Computed values

crystal & symmetry & system & functional & remark & result & observed \\
\hline
B3 beryllium selenide & - & - & r²SCAN+rVV10 & - & computed least direct gap 4.99 eV & smallest direct gap = 5.5 eV (zincblende, direct gap at zone centre) \\
La$_4$N$_2$S$_3$ & C2/c, No. 15 & - & r2SCAN & - & rms displacement along one axis at 298 K (La) 0.084 Å; rms displacement along one axis at 298 K (N) 0.090 Å; rms displacement along one axis at 298 K (S) 0.103 Å & - \\
La2MoO6 & I41/acd & N on O's site, site 32g at 0.17 0.08 0.84, in the growth that favours it most & r²SCAN with HSE06 band edges & further charges may be stable & formation energy with Fermi level at valence band top (charge +3) -0.28 eV; formation energy with Fermi level at valence band top (charge -1) 4.22 eV & - \\
BaMgPt$_2$Sn & I$\bar{4}$m2, No. 119 & - & r2SCAN & - & volume 23 Å³/atom & - \\
tetragonal CsAuCl$_3$ (100)/orthorhombic Sb$_2$S$_3$ (100) & - & - & r²SCAN+rVV10 with HSE06 band edges & - & valence offset (film less substrate) -0.36 eV; conduction offset (film less substrate) -1.31 eV & - \\
(NH4)2CuCl4·2H2O & P42/mnm & - & r²SCAN+rVV10 & - & bulk modulus 26 GPa & - \\
Ti3B2 & P4/mbm & (310) surface & r2SCAN & - & work function 3.9 eV & - \\
CdHf(BO3)2 & R-3 & - & r²SCAN shifted to the HSE06 gap & - & refractive index at 589 nm (across c) 1.88; refractive index at 589 nm (along c) 1.80 & - \\
V$_3$Cr$_2$ & I4/mmm, No. 139 & - & HSE06 & - & computed band gap 0.0 eV & - \\
Sc$_2$Se$_2$S & C2/m, No. 12 & point defect $\mathrm{H_{i}}$ & HSE06 & further charges may be stable & transition level above valence band (+1/-1) 1.48 eV; transition level below conduction band (+1/-1) 0.05 eV & - \\
hexagonal Dy(OH)3 & P63/m & - & r²SCANh, of the electrons alone, at long wavelengths & - & birefringence 0.050; refractive index 1.747 & - \\
MnC4H4O4·4H2O & P-1 & - & r²SCAN+U+rVV10 and HSE06 & - & highest polar longitudinal frequency 3523 cm-1 & - \\
Cu3Si & I4/mmm & (001) surface, ending in 2 Cu over CuSi & r2SCAN & - & work function 4.6 eV & - \\
Fe3PbGe2 & P-6m2 & on the lattice of Fe3Sn2Pb & PBEsol+SOC & - & computed band gap 0.0 eV & - \\
Co(PF$_6$)$_2$ & P$\bar{1}$, No. 2 & - & r²SCAN+U+rVV10 & - & elastic constant (C45) 6.3 GPa; elastic constant (C46) 0.2 GPa; elastic constant (C56) -3.2 GPa & - \\
B$_3$N$_2$As & I$\bar{4}$m2, No. 119 & 2.5 GPa & PBEsol & without LO-TO splitting & top optical phonon 998 cm-1 & - \\
BaIr$_4$Sn$_6$ & I$\bar{4}$2m, No. 121 & - & r2SCAN & - & interband ε2 (3 eV) 20; interband ε2 (5 eV) 10 & - \\
Mg$_4$CdZnO$_6$ & P$\bar{3}$m1, No. 164 & -2.4% [0001] uniaxial strain & HSE06 & - & computed smallest direct gap 4.054 eV & - \\
Li$_2$PbNpS$_4$ & P2/m, No. 10 & - & r2SCAN & - & distance to the next valence band of its spin 0.10 eV & - \\
La$_2$VWN$_4$ & P4/mmm, No. 123 & superlattice, 1/1 stacking & optB88-vdW & - & density of states within about 0.4 eV of the Fermi level 0.353 states/eV per atom & - \\
NiRh$_2$S$_4$ & Imma, No. 74 & - & r2SCAN & - & states at the Fermi level per eV per atom of its element (Ni 3d) 0.44; states at the Fermi level per eV per atom of its element (Rh 4d) 0.64; states at the Fermi level per eV per atom of its element (S 3p) 0.33 & - \\
Rb2AuBr7 & I4/mmm & - & r²SCAN+rVV10 & - & electron mass (in the ab plane) 0.22 m_e & - \\
C$_4$H$_3$NO$_3$ & P2$_1$/c, No. 14 & - & r²SCAN+rVV10 & - & gap slope with pressure -150 meV/GPa; computed gap slope with log volume 2.92 eV; computed least direct gap slope with log volume 2.19 eV; hydrostatic bulk modulus 19.5 GPa & - \\
Ba$_3$As$_2$S$_8$ & P2$_1$/c, No. 14 & - & r²SCAN+rVV10 & - & electrons per atom (filled shells, Ba 5p) 6.0; band centre from the valence band top (filled shells, Ba 5p) -12.02 eV; electrons per atom (filled shells, As 4s) 1.4; band centre from the valence band top (filled shells, As 4s) -12.84 eV; electrons per atom (filled shells, As 4p) 2.8; electrons per atom (filled shells, S 3p) 4.8 & - \\
Y$_2$Pt$_2$Sn (100) & P4/mbm, No. 127 & film 7.6 angstroms in thickness & LDA & - & work function 3.7 eV & - \\
Ca$_2$GeO$_4$ (dicalcium germanate) & P2$_1$/c, No. 14 & - & HSE06 & - & computed band gap 5.5 eV & - \\
C$_8$H$_{20}$N$_6$O$_4$S$_2$ & P$\bar{1}$, No. 2 & - & r²SCAN+rVV10 & - & energy above hull 114 meV/atom; cohesive energy 4.26 eV/atom; density 1.55 g/cm³ & - \\
ScPuSe2 & R-3m & - & r2SCAN & - & states at Fermi level with spin-orbit coupling 0.93 per eV per atom & - \\
Ba$_4$SbTe$_2$Br & I4/mmm, No. 139 & - & PET-OMAD-S+D3(BJ) (machine-learned potential) & without LO-TO splitting & top optical phonon 118 cm-1 & - \\
Nd(ClO$_4$)$_3$ (neodymium triperchlorate) & P6$_3$/m, No. 176 & - & r2SCAN & - & electron Frohlich coupling 4.78; electron polaron binding 236 meV; hole Frohlich coupling 14.9; mean longitudinal polar phonon 46 meV & - \\
Zr$_5$O$_2$ & C2/c, No. 15 & - & r2SCAN & - & elastic constant (C46) -9.0 GPa & - \\
NbS on Si(111) & - & - & r2SCAN & - & interface energy 0.10 J/m² & - \\